MgRuIrSi in F-43m | r2SCAN meta-GGA | density of states at the Fermi energy including spin-orbit interaction 0.33 per eV per atom | cohesive energy with SOC 5.26 eV per atom
ThCr2Si2-type YbIr2Si2 | r2SCAN meta-GGA | density of states at the Fermi energy including spin-orbit interaction 1.07 per eV per atom
Hf-Ir-Al compound HfIrAl in P-62m | r2SCAN meta-GGA | density of states at the Fermi energy including spin-orbit interaction 0.44 per eV per atom | cohesive energy with SOC 6.34 eV per atom
Cu2Sb2Se5 in C2/m | r2SCAN+rVV10 | density of states at the Fermi energy including spin-orbit interaction 0.53 per eV per atom
Sr-Rh-Ir-In compound Sr2RhIrIn4 in Amm2 | r2SCAN meta-GGA | density of states at the Fermi energy including spin-orbit interaction 0.50 per eV per atom
Ta3Te2 (tantalum telluride) in I4/mmm | r2SCAN+rVV10 | density of states at the Fermi energy including spin-orbit interaction 0.48 per eV per atom
Y-Au-In compound YAuIn3 in I4mm | r2SCAN meta-GGA | density of states at the Fermi energy including spin-orbit interaction 0.22 per eV per atom
L1₀-ordered AgAu | r2SCAN meta-GGA | density of states at the Fermi energy including spin-orbit interaction 0.26 per eV per atom
Y-Ru-Bi compound Y6RuBi2 in P-62m | r2SCAN+rVV10 | density of states at the Fermi energy including spin-orbit interaction 0.58 per eV per atom
CsUTe2F in P2_1/m | r2SCAN+rVV10 | density of states at the Fermi energy including spin-orbit interaction 0.53 per eV per atom
ScHf2Co in Pnma | r2SCAN meta-GGA | density of states at the Fermi energy including spin-orbit interaction 0.90 per eV per atom | cohesive energy with SOC 5.30 eV per atom
CaAu5Al2 in Immm | r2SCAN meta-GGA | density of states at the Fermi energy including spin-orbit interaction 0.32 per eV per atom
La-Ag-Sn compound LaAg2Sn in P6_3/mmc | r2SCAN meta-GGA | density of states at the Fermi energy including spin-orbit interaction 0.80 per eV per atom
AgAu2Zn2 in C2/m | r2SCAN meta-GGA | density of states at the Fermi energy including spin-orbit interaction 0.23 per eV per atom
W-Cr-Mn compound W2CrMn3 in R-3m | r2SCAN meta-GGA | density of states at the Fermi energy including spin-orbit interaction 0.89 per eV per atom | cohesive energy with SOC 4.57 eV per atom
HgAsP in C2 | r2SCAN+rVV10 | density of states at the Fermi energy including spin-orbit interaction 0.23 per eV per atom